[HSE06] FeCo2B4 [Immm] (remark: doubtful): unit cell volume = 108.2 Å³, number of atoms in the cell = 14, volume per atom = 7.729 Å³
[SCAN] Ti4CS [#22]: unit cell volume = 365.0 Å³, number of formula units Z = 4
[BEEF-vdW] YCdAl [#194]: conventional cell volume = 138.8 Å³, number of atoms in the cell = 6
[r2SCAN] Nb2PtCu [#139]: volume of the conventional unit cell = 124.4 Å³, number of formula units Z = 2
[rVV10] ZrPt2S3Se3 [#156]: cell volume V (9 atoms) = 195.0 Å³
[PBEsol] SnGe3STe3 [Pm]: unit cell volume = 208.1 Å³, number of formula units Z = 1
[r2SCAN] KCu2H3Se2O10 [#12]: volume of the unit cell (Z = 2) = 409.7 Å³
[PBEsol] Cs2AuBi [Cmcm]: volume of the conventional unit cell = 677.7 Å³, number of atoms in the cell = 16